First-principles data

r²SCAN run on telluropalladinite (Pd₉Te₄), (110) surface, terminated by 3 Pd, with Pd beneath finished: workfunction = 4.75 eV
r2SCAN+rVV10 run on VAlTe₂O₈ (space group P2₁/c, #14) finished: density of states effective mass of holes = 11 m₀, effective valence band density of states (300 K) = 8.7e+20 cm^-3, energy separation ΔE to the next valence band = 0.00 eV
r²SCAN run on IrRh₂La₆N (space group R3, #146) finished: average QTAIM charge of La = 1.24 e, average QTAIM charge of Rh = -1.85 e, average QTAIM charge of Ir = -1.91 e, average QTAIM charge of N = -1.82 e
r²SCAN run on CoMn₂V (space group P4/mmm, #123) finished: V magnetic moment = -1.99 μ_B, Mn magnetic moment = 2.92 μ_B, Co magnetic moment = 1.71 μ_B
r²SCAN run on Ni₂ThGe₂(103) surface (space group I4/mmm, #139), non-spin-polarized finished: workfunction = 4.03 eV
r2SCAN+rVV10 run on Si₀.₈₂Zr₀.₁₈O₀.₂₆N₁.₁₆ glass (remark: a learned potential made the glass) finished: density = 3.470 g/cm³, Young's modulus = 194.541 GPa, average coordination number of the cations = 4.283, average bond length = 1.826 angstrom, formation energy = -1.481 eV atom⁻¹
r²SCAN run on ThGdLa₂₂O₃₂Cl₈ (space group P4mm, #99) finished: maximum local magnetic moment = 6.87 μ_B, saturation magnetization = 0.00 T, energy gain of the FM state over the most stable alternative spin configuration = -2 meV per magnetic atom
r2SCAN+rVV10 run on Ir₂Gd₃Te (space group Pmn2₁, #31) (remark: with spin-orbit coupling) finished: formation energy ΔEcp relative to the most competing phases = 40 meV/atom
HSE06 run on GaSrSbO(112̄0) surface (space group P6₃mc, #186), GaSrSbO-terminated, with GaSrSbO beneath, from the bulk band edges finished: surface ionisation energy = 4.03 eV
r2SCAN+rVV10 and r2SCAN run on In3AsSe3 (space group Cm) (remark: signs depend on the cell's orientation) finished: piezoelectric stress coefficient e31 = 0.14 C/m², piezoelectric stress coefficient e32 = -0.01 C/m², piezoelectric stress coefficient e33 = 0.11 C/m², piezoelectric stress coefficient e35 = -0.08 C/m²
r2SCAN+rVV10 shifted to the HSE06 gap run on PdK₂I₂Br₂ (space group Pmm2, #25) finished: index of refraction for a-polarized light (589 nm) = 1.74, refractive index at 589 nm for light polarized along b = 2.23, nc(589 nm) = 2.19
r2SCAN+SOC run on Ca2Zn3GaGe4 (space group C222), Hg substituting for Zn (4-fold site), 1 in 9 finished: density of states within about 0.4 eV of the Fermi energy = 0.201 states/eV per atom
HSE06 run on caesium tellurite (Cs₂TeO₃) (space group P321, #150) finished: computed smallest direct gap = 4.91 eV, computed fundamental gap including spin–orbit effects = 4.76 eV, density = 4.48 g/cm³, formation energy ΔEcp relative to the most competing phases = -106 meV/atom
r²SCAN run on Cr₄Y₂Ge₃C₃ (space group C2/c, #15) finished: net spin moment = 0.00 μB per atom
r²SCAN run on Ga₃Co₈Fe₄Ge (space group R3̄m, #166) finished: B0 = 207 GPa
r²SCAN run on GaCd (space group P6̄m2, #187) finished: product of resistivity and electron mean free path along the c direction = 8.989 10⁻¹⁶ Ω m²
optPBE-vdW run on BaAuNaTeSe (space group P2, #3) finished: orientationally averaged effective hole mass (harmonic average) = 0.761 m₀, shear modulus (VRH average) = 8.33 GPa, VRH Young's modulus = 22.56 GPa, maximum phonon frequency at Γ (simulation cell) = 207.5 cm⁻¹, enthalpy of mixing ΔH_mix from the P2/c end members NaAuBaSe₂ and NaAuBaTe₂ = 7.049 meV/atom, Poisson's ratio νH in the Hill approximation = 0.354
r²SCAN run on Pd₈Ca (space group I4/mmm, #139) finished: volume = 15.8 Å3/atom
r²SCAN run on Ba₄Ge₅Si₂ (space group P2/m, #10) finished: volume = 28.3 Å3/atom
r2SCAN+rVV10 run on C₅H₆CoO₄ (space group P2/c, #13) finished: B0 = 19 GPa
r²SCAN run on AlCo₂Si₂ (space group P3̄m1, #164), neutral Al monovacancy (V_Al), at the Al-rich extreme finished: unrelaxed E_form = 2.59 eV, net magnetic moment change Δμ = 0.0 μ_B
r2SCAN+U+rVV10 and HSE06 run on K₃Na₈Fe(NO₃)₂(SO₄)₆·6H₂O (space group R3̄, #148) finished: static dielectric constant ε0 = 5.1
AMSET without the carriers' screening of phonons (r2SCAN's bands fitted to HSE06's, with spin-orbit coupling) run on Zn2WO4 (space group C2/c) finished: POP share of the total hole scattering rate at 600 K (pure crystal) = 98 %, thermoelectric power factor (PF) anisotropy ratio, best/worst axis, with hole doping optimized for the best axis (AMSET, T = 600 K) = 2.8, AMSET best-axis power factor S²σ at optimal hole doping at 600 K = 6.7 μW/(cm K²), AMSET-predicted p-type electrical conductivity at a carrier density of 10¹⁹ cm⁻³ and T = 600 K = 14 S/cm, AMSET carrier mobility at a p-type doping level of 10¹⁹ cm⁻³ and T = 600 K = 9 cm²/(V s)
LDA run on Ge4S2SeTe (space group Cm), at 1.5 GPa finished: volume = 20.8 Å3/atom